First-principles data

Calculations on Ce3Y2ThS6 (C2/m) with r2SCAN meta-GGA yield a worst-axis resistivity scaling figure of merit ρ_0 × λ of 21.8 ×10⁻¹⁶ Ω m².
Calculations on Li3Au3In2 (R3m) with r2SCAN meta-GGA yield a worst-axis resistivity scaling figure of merit ρ_0 × λ of 15.9 ×10⁻¹⁶ Ω m².
With r2SCAN meta-GGA, we obtain for HfTi2Rh5 (Pbam) a worst-axis resistivity scaling figure of merit ρ_0 × λ of 26.0 ×10⁻¹⁶ Ω m².
With r2SCAN meta-GGA, we obtain for La8Ga2Al (C2/m) a worst-axis resistivity scaling figure of merit ρ_0 × λ of 44.5 ×10⁻¹⁶ Ω m².